With the study of a defect in HSE06 (with r2SCAN+rVV10's lattice and size correction), we obtain for a H interstitial defect (H(i)) in tetragonal CuCd2AlTe4 (I-4) a HSE06 donor ionization energy of 0.91 eV, a defect acceptor charge transition level (CTL) relative to EV from the HSE06 hybrid functional of 0.90 eV, a deepest defect level from the nearest band edge (HSE06) of 0.90 eV and a HSE06 defect formation energy of interstitial hydrogen in the +1 charge state (Fermi level at the VBM, H2 gas reservoir) of 1.15 eV.
With the study of a defect in HSE06 (with r2SCAN+rVV10's lattice and size correction), we obtain for Sb on Cd's site in Cd8Te7Se (F-43m) a HSE06 donor ionization energy of 0.09 eV and a deepest defect level from the nearest band edge (HSE06) of 0.09 eV.